DFT results

Ca2NiPd in Fm-3m by DFT-PBEsol → unit cell volume 319.7 Å³, number of atoms in the cell 16
MnRhCoAl in F-43m by HSE12s (remark: doubtful) → volume of the conventional unit cell 222.3 Å³, number of formula units Z 4
Sn16Te7O40 in P1 by r2SCAN+rVV10 → unit cell volume (Z = 1) 881.4 Å³
CdSbO2Cl in C2/m by hybrid DFT (HSE06) → cell volume (20 atoms) 367.9 Å³
Fe6CoNi in P4/mmm by DFT-PBEsol → unit cell volume 88.35 Å³, number of atoms in the cell 8
pyrochlore bismuth pyrostannate by DFT-PBE → unit cell volume 1242 Å³, number of atoms in the cell 88
Pb3CdSe3Te in R3m by MACE-MPA-0 (machine-learned potential) → cell volume V (hexagonal axes) 709.7 Å³, number of atoms in the cell 24
ScTiPbN in P63mc by r2SCAN+SOC → cell volume 128.9 Å³, number of formula units Z 2
MnMoPAs in P3m1 by DFT-PBEsol (remark: not the ground state) → unit-cell volume (4 atoms) 56.01 Å³
full-Heusler LiIrGa2 by DFT (LDA) → unit cell volume 211.4 Å³, number of formula units Z 4
Mn5B2Si in I4/mcm by DFT-PBEsol → unit cell volume (32 atoms) 304.5 Å³
HgSiS in Pmn21 by DFT (LDA) → unit cell volume 118.7 Å³, number of atoms in the cell 6
NiCoO2 in R-3m by DFT-PBEsol → cell volume V (hexagonal axes) 111.6 Å³, number of atoms in the cell 12
Li2NiGeO4 in Pmn21 by r2SCAN+U → cell volume V (16 atoms) 170.2 Å³
InGa4AlSb6 in P3m1 by SOGGA → volume of the unit cell (Z = 1) 352.4 Å³, volume per atom 29.36 Å³
MnFeAu8Zn6 in I4/mmm by MACE-MPA-0 (machine-learned potential) → conventional cell volume (32 atoms) 516.5 Å³
Pb2V2O5(SeO3)2 in P-1 by DFT-PBEsol → unit cell volume (Z = 2) 470.9 Å³
D022 tantalum trialuminide in I4/mmm by DFT (LDA) → volume of the unit cell (8 atoms) 122.3 Å³
Sr7Mg16NiP16 in Cm by DFT-PBEsol → unit cell volume 1797 Å³, number of formula units Z 2
Cs2Si2Se5 in I-42m by HSEsol → unit cell volume 1251 Å³, number of atoms in the cell 36, volume per atom 34.75 Å³
DyNiSi in Pnma by DFT (r2SCAN) → volume of the unit cell (12 atoms) 201.5 Å³
InSiPS2 in P3m1 by r2SCAN+rVV10 → unit cell volume 107.8 Å³, number of atoms in the cell 5
ThSi2-type yttrium disilicide in I41/amd by PET-OMat-S (machine-learned potential) → unit cell volume (12 atoms) 231.4 Å³, volume per atom 19.29 Å³
rock-salt NaCl by DFT-PBEsol → unit cell volume 175.1 Å³, number of atoms in the cell 8